crystal  space group  method  result
Bi₂Se₅Te  Cmcm, orthorhombic  r2SCAN+rVV10  volume of the unit cell 1068 Å³; number of atoms in the cell 32; volume per atom 33.36 Å³
Ba₆In₂Zn  P4₂/mnm, tetragonal  DFT (r2SCAN)  volume of the unit cell (18 atoms) 789.1 Å³
HgZnTe2  R3m  Stillinger-Weber (force field)  volume of the unit cell (hexagonal axes, 24 atoms) 741.3 Å³
Ca4Au5Si3  Cm  DFT (r2SCAN)  volume of the unit cell 494.9 Å³; number of atoms in the cell 24
Al₃IrNiRh  P4mm, tetragonal  DFT (PBE)  volume of the unit cell 78.90 Å³; number of formula units Z 1; volume per atom 13.15 Å³
LiPb₂  I4₁/amd, tetragonal  DFT (r2SCAN)  volume of the unit cell 638.4 Å³; number of formula units Z 8; volume per atom 26.60 Å³
CuPSe₂  C2/c, monoclinic  r2SCAN+rVV10  volume of the unit cell (Z = 8) 688.3 Å³
GaLu₂Mg  Fm-3m, cubic  SevenNet-0 (machine-learned potential)  volume of the unit cell 371.6 Å³; number of atoms in the cell 16
PbTe₃Tl₄  I4/mcm, tetragonal  LAK  volume of the unit cell (32 atoms) 1196 Å³
Fe2Co  P4/mmm  DFT (r2SCAN)  volume of the unit cell (Z = 2) 68.94 Å³
Cs2InBiBr6  Fm-3m  hybrid DFT (HSE06)  volume of the unit cell 1688 Å³; number of formula units Z 4
barium nickel diphosphate (BaNiP₂O₇)  Pnma, orthorhombic  r2SCAN+rVV10  volume of the unit cell 585.2 Å³; number of atoms in the cell 44